DFT results

[r2SCAN] tetragonal Sr2MgRh4Sb3 (P-4m2, no. 115): colour CIELAB (L*) = 78, colour CIELAB (a*) = -1, colour CIELAB (b*) = 7, colour CIELAB (C*) = 7
[r2SCAN] cubic Ca6Ir7Al16 (Fm-3m, no. 225): colour CIELAB (L*) = 76, colour CIELAB (a*) = -1, colour CIELAB (b*) = 24, colour CIELAB (C*) = 24
[r2SCAN] orthorhombic SrIn4 (Cmcm, no. 63): colour CIELAB (L*) = 89, colour CIELAB (a*) = 0.00, colour CIELAB (b*) = 0.00, colour CIELAB (C*) = 0.00
[r2SCAN] tetragonal HfIrAl5 (P4/mmm, no. 123): colour CIELAB (L*) = 77, colour CIELAB (a*) = 1, colour CIELAB (b*) = 2, colour CIELAB (C*) = 3